KRbP3 (Fmmm, No. 69) was studied in r²SCAN+rVV10, where its E_hull equals 0.0 meV/atom, its E_coh per atom equals 3.04 eV atom⁻¹ and its theoretical density equals 2.43 g/cm3. CeBaLiBr6 (P-31c, No. 163) was studied in r²SCAN+U, where its E_hull equals 45 meV/atom and its theoretical density equals 3.91 g/cm3. Within r2SCAN meta-GGA, BaSiO3 (P21/c) is found to have an E_hull of 25 meV/atom, an E_coh per atom of 6.26 eV atom⁻¹ and a theoretical density of 4.59 g/cm3. In the lab, BaSiO3 (P212121) shows a density of 4.4 g/cm³ (given as specific gravity). PuRhCdO6 (P-31c, No. 163) was studied in r²SCAN+U, where its E_hull equals 125 meV/atom and its theoretical density equals 7.92 g/cm3. HoPmNa2Se4 (P2/m, No. 10) was studied in r²SCAN+rVV10 (remark: 4f levels left out), where its E_hull equals 4 meV/atom and its theoretical density equals 5.44 g/cm3. NbY3O7 (C2221, No. 20) was studied in r2SCAN meta-GGA, where its E_hull equals 7 meV/atom, its E_coh per atom equals 7.16 eV atom⁻¹ and its theoretical density equals 5.35 g/cm3. Within r²SCAN+rVV10, NbAlBr8 (Cmcm, No. 63) is found to have an E_hull of 2 meV/atom, an E_coh per atom of 3.34 eV atom⁻¹ and a theoretical density of 3.99 g/cm3. tundrite-(Ce) (Na2Ce2TiSiO12C2) was studied in r²SCAN+U, where its E_hull equals 0.0 meV/atom and its theoretical density equals 4.23 g/cm3. Ac2CeRb3Te6 (C2/m, No. 12) was studied in r²SCAN+rVV10, where its E_hull equals 3 meV/atom, its E_coh per atom equals 4.19 eV atom⁻¹, its theoretical density equals 5.34 g/cm3 and its formation energy with SOC equals -1.720 eV atom⁻¹. Within r²SCAN+U+rVV10, C2H9Cl2NNiO4 (P21, No. 4) is found to have an E_hull of 66 meV/atom and a theoretical density of 2.21 g/cm3. Within r²SCAN+U, V4MgO10 (P-1, No. 2) is found to have an E_hull of 20 meV/atom and a theoretical density of 3.54 g/cm3. Within r²SCAN+rVV10, ZnCs2I4 (Pnma, No. 62) is found to have an E_hull of 0.0 meV/atom, an E_coh per atom of 2.65 eV atom⁻¹, a theoretical density of 4.41 g/cm3 and a formation energy with SOC of -1.343 eV atom⁻¹. Within r2SCAN meta-GGA, PuNp3O8 (Pm-3m, No. 221) is found to have an E_hull of 7 meV/atom, an E_coh per atom of 6.91 eV atom⁻¹, a theoretical density of 11.29 g/cm3 and a formation energy with SOC of -3.653 eV atom⁻¹. Within r2SCAN meta-GGA, SnULi2Se4 (P2/m, No. 10) is found to have an E_hull of 37 meV/atom, an E_coh per atom of 3.97 eV atom⁻¹, a theoretical density of 5.85 g/cm3 and a formation energy with SOC of -1.221 eV atom⁻¹. AgRb3Ge4 (Pmmn, No. 59) was studied in r2SCAN meta-GGA, where its E_hull equals 0.0 meV/atom, its E_coh per atom equals 2.82 eV atom⁻¹ and its theoretical density equals 4.05 g/cm3. Rh3PdNa3O8 (R-3m, No. 166) was studied in r2SCAN meta-GGA, where its E_hull equals 14 meV/atom, its E_coh per atom equals 4.30 eV atom⁻¹ and its theoretical density equals 5.91 g/cm3.